When monoclinic Ge1 Si3 Ti1 V1 (C2, No. 5) is calculated with GGA-PBEsol, the density of states N(E) averaged over approximately EF ± 0.2 eV is 0.335 states/eV per atom, the Voigt–Reuss–Hill shear modulus is 124.8 GPa, the Young's modulus (Voigt–Reuss–Hill average) is 297.3 GPa, the Drude plasma energy ħω_p averaged over directions is 3.797 eV, the direction-averaged ρλ is 19.15 10⁻¹⁶ Ω m² and the Hill-averaged Poisson ratio is 0.191.
We ran r²SCAN on CdZnS2 (Pmn21) and found that its powder SHG coefficient is 6.40 pm/V, its largest nonlinear optical coefficient d with fundamental and second harmonic polarised in the same direction is 12.8 pm/V and its Miller's rule coefficient Δ is 0.073 pm/V.
When Re on Ti's site in rutile TiO2 (P42/mnm) is calculated with r2SCAN with HSE06 band edges, the number of unpaired electrons (q = +3) is 0.00, the number of unpaired electrons (q = +2) is 1, the number of unpaired electrons (q = +1) is 2, the number of unpaired electrons (q = 0) is 3, the number of unpaired electrons (q = -1) is 2 and the number of unpaired electrons (q = -3) is 0.00.
We ran r²SCAN on tetragonal Ag1 Ga1 Mg2 Se4 (I-42m, No. 121) and found that its V/N is 25.5 Å^3/atom.
In experiments on HfO2 (phase not stated), the band gap is 5.8 eV (approximate value). When cotunnite hafnia is calculated with r²SCAN, the theoretical band gap Eg is 3.94 eV.
We ran r²SCAN on orthorhombic B4 S7 Sr1 (Pmn21, No. 31) (temperature: 600 K) and found that its 50% quantile of the κL-weighted phonon frequency distribution for a 100 nm grain size is 131 cm⁻¹ and its 90% quantile of the κL-weighted phonon frequency distribution for a 100 nm grain size is 340 cm⁻¹.
When tetragonal Pt2 Rh1 Sb1 (P4/mmm, No. 123) is calculated with r²SCAN, the R at λ = 450 nm is 60 %, the R at λ = 550 nm is 62 %, the R at λ = 633 nm is 63 % and the R at λ = 650 nm is 63 %.
We ran r²SCAN on orthorhombic Co1 Ti3 (Cmcm, No. 63) and found that its principal EFG component Vzz at the Co site is 6.12 ×10²¹ V/m², its asymmetry parameter of the electric field gradient at Co is 0.07, its size of the Co NMR quadrupolar coupling CQ is 62.2 MHz and its highest nuclear quadrupole resonance frequency of cobalt is 13.3 MHz.
We ran HSE on the (11-20) surface of hexagonal Cr1 Rh3 (P-6m2, No. 187) (5.3 Å thick film) and found that its density of states N(E) averaged over approximately EF ± 0.2 eV is 0.843 states/eV per atom.
When cubic Cl6 Cs2 S1 (Fm-3m, No. 225) is calculated with PET-OMAD-S (machine-learned potential) (remark: without LO-TO splitting), the highest Γ-point phonon frequency is 358 cm⁻¹.
We ran HSE06 with spin-orbit coupling on cubic Bi2 Mg1 Te4 (Fd-3m, No. 227) and found that its offset of the lowest direct bandgap above the fundamental bandgap (HSE06 hybrid functional with spin–orbit interaction) is 0.24 eV and its decrease in the HSE06 bandgap on including SOC is 0.54 eV.
When orthorhombic Al9 La3 Pd2 (Immm, No. 71) is calculated with r²SCAN, the V/N is 20.4 Å^3/atom.
When rhombohedral Mn1 O8 Pd3 (R-3m, No. 166) is calculated with r²SCAN, the rigidity modulus is 52.3 GPa, the E-modulus is 133 GPa, the Poisson ratio is 0.27, the ρ_calc is 5.57 g/cm3, the modulus of hydrostatic compression is 96.0 GPa and the AU is 0.59.
We ran r2SCAN shifted to the HSE06 gap on monoclinic B4 Eu1 Ga3 O12 (C2, No. 5) and found that its RI at 589 nm (49° from the c axis) is 1.76, its RI at 589 nm (along b) is 1.89 and its index of refraction at 25° to the a-axis for a wavelength of 589 nm is 1.91.
When tetragonal Au1 Ge4 Te5 (I4/mmm, No. 139) is calculated with r2SCAN+rVV10, the Au 5d electron count per atom (filled states) is 9.7, the centre of gravity of the occupied Au 5d states with respect to the Fermi energy is -4.29 eV, the Ge 4s electron count per atom (filled states) is 1.8, the centre of gravity of the occupied Ge 4s states with respect to the Fermi energy is -7.67 eV, the Ge 4p electron count per atom (filled states) is 2.3 and the Te 5s electron count per atom (filled states) is 1.8.
When orthorhombic Ba2 Hf1 S1 Se3 (Immm, No. 71) is calculated with r2SCAN+rVV10, the theoretical band gap Eg is 0.93 eV.